Computed values

[r²SCAN+rVV10] Cs2NaAcCl6 (space group #225): conventional cell volume (Z = 4) = 1352 Å³
[DFT-r2SCAN] W2Co21B6 (space group #225): conventional cell volume = 1126 Å³, number of atoms in the cell = 116
[DFT-HSE06] SmMoO4Cl (space group #12): conventional cell volume = 508.5 Å³, number of formula units Z = 4, volume per atom = 18.16 Å³
[r²SCAN+D3(BJ)] YCl (space group #216): conventional cell volume = 235.9 Å³, number of atoms in the cell = 8
[optB88-vdW] Ti3W2Si3 (space group P63/mcm): conventional cell volume (16 atoms) = 245.5 Å³
[PBE0] Ca16Hf15TeO48 (space group #1): conventional cell volume = 1023 Å³, number of atoms in the cell = 80
[DFT-r2SCAN] Hf2Nb3Cu2 (space group #139): conventional cell volume (14 atoms) = 241.9 Å³
[DFT-r2SCAN] GaNbO4 (space group #82): conventional cell volume = 299.1 Å³, number of formula units Z = 2
[PET-OMat-S+D3(BJ) (machine-learned potential)] BiSbTe3 (space group #166): conventional cell volume (hexagonal axes, Z = 6) = 989.8 Å³
[DFT-r2SCAN] NaAgAsCl6 (space group #5): conventional cell volume (Z = 2) = 462.6 Å³
[DFT-PBEsol] ZrAuGa2 (space group P4/mmm): conventional cell volume = 68.33 Å³, number of atoms in the cell = 4, volume per atom = 17.08 Å³
[DFT-PBEsol] Ta2IrAl5 (space group #12): conventional cell volume = 250.4 Å³, number of formula units Z = 2
[mBEEF] D03 Cu3Al: conventional cell volume = 192.0 Å³, number of formula units Z = 4
[PET-MAD-S 1.6 (machine-learned potential)] Pb2SnS3 (space group #71): conventional cell volume = 313.3 Å³, number of atoms in the cell = 12
[DFT-r2SCAN] Ca2BeN2 (space group #139): conventional cell volume (10 atoms) = 144.2 Å³
[DFT-HSE06] LaAuIn5 (space group P4/mmm): conventional cell volume = 179.7 Å³, number of formula units Z = 1, volume per atom = 25.68 Å³
[rVV10] Ag2ThBr6 (space group #162): conventional cell volume = 277.3 Å³, number of formula units Z = 1, volume per atom = 30.81 Å³
[SG4] AgHgPS2O2 (space group C2): conventional cell volume = 275.3 Å³, number of formula units Z = 2
[PET-OMat-S (machine-learned potential)] CsAu2I3 (space group #63): conventional cell volume = 1040 Å³, number of formula units Z = 4, volume per atom = 43.35 Å³
[DFT-r2SCAN] BiSnTe (space group Imm2): conventional cell volume = 406.2 Å³, number of atoms in the cell = 12
[DFT-PBE] RbSnBi (space group #62): conventional cell volume = 520.4 Å³, number of formula units Z = 4, volume per atom = 43.37 Å³
[PET-OMat-S (machine-learned potential)] V2Te (space group #12): conventional cell volume = 427.0 Å³, number of atoms in the cell = 24
[r²SCAN+rVV10] Ag2MgAsSe4 (space group I-4): conventional cell volume = 419.2 Å³, number of formula units Z = 2
[r²SCAN+U] Mg2NiF6 (space group #162): conventional cell volume = 96.48 Å³, number of atoms in the cell = 9, volume per atom = 10.72 Å³